{"formula": "Cs2SiF6", "sg": "Fm-3m", "xc": "DFT-r2SCAN", "highest polar longitudinal frequency [cm-1]": 773}
{"formula": "monoclinic ordered PtTe₀.₅Se₁.₅", "sg": "C2/m, no. 12", "xc": "r²SCAN and r²SCAN+rVV10", "highest polar longitudinal frequency [cm-1]": 221}
{"formula": "Mo3Se2S4", "sg": "P-6m2", "xc": "r²SCAN and r²SCAN+rVV10", "highest polar longitudinal frequency [cm-1]": 465}
{"formula": "rhombohedral Sc₃VO₆", "sg": "R-3, no. 148", "xc": "PBEsol+U", "highest polar longitudinal frequency [cm-1]": 718}
{"formula": "orthorhombic YNi(SO₄)(OH)₃", "sg": "Pnma, no. 62", "xc": "r²SCAN+U and HSE06", "highest polar longitudinal frequency [cm-1]": 3641}
{"formula": "tetragonal YbClF", "sg": "P4/nmm, no. 129", "xc": "DFT-r2SCAN", "highest polar longitudinal frequency [cm-1]": 381}
{"formula": "orthorhombic SiNF", "sg": "Pmn2₁, no. 31", "xc": "r²SCAN and r²SCAN+rVV10", "highest polar longitudinal frequency [cm-1]": 1159}
{"formula": "rhombohedral CrSnS₃", "sg": "R-3, no. 148", "xc": "r²SCAN+rVV10 and HSE06", "highest polar longitudinal frequency [cm-1]": 359}
{"formula": "rhombohedral HfNb(PO₄)₃", "sg": "R3c, no. 161", "xc": "DFT-r2SCAN", "highest polar longitudinal frequency [cm-1]": 1269}
{"formula": "monoclinic K₃Cr₁₁S₁₈", "sg": "C2/m, no. 12", "xc": "r²SCAN and PBEsol+U", "highest polar longitudinal frequency [cm-1]": 398}
{"formula": "monoclinic Ca₂Te₂O₇", "sg": "Cm, no. 8", "xc": "DFT-r2SCAN", "highest polar longitudinal frequency [cm-1]": 823}
{"formula": "trigonal ordered Mg₀.₁₂₅Zn₀.₈₇₅O", "sg": "P3m1, no. 156", "xc": "DFT-r2SCAN", "highest polar longitudinal frequency [cm-1]": 604}
{"formula": "rhombohedral Ba₃MnUS₆", "sg": "R-3c, no. 167", "xc": "r²SCAN+rVV10 and PBEsol+U", "highest polar longitudinal frequency [cm-1]": 302}
{"formula": "hexagonal Y₃MnAlS₇", "sg": "P6₃, no. 173", "xc": "r²SCAN and HSE06", "highest polar longitudinal frequency [cm-1]": 499}
{"formula": "hexagonal BaSb", "sg": "P-6m2, no. 187", "xc": "r²SCAN and r²SCAN+rVV10", "highest polar longitudinal frequency [cm-1]": 145}
{"formula": "Tl3VS4", "sg": "I-43m", "xc": "r²SCAN and r²SCAN+rVV10", "highest polar longitudinal frequency [cm-1]": 486}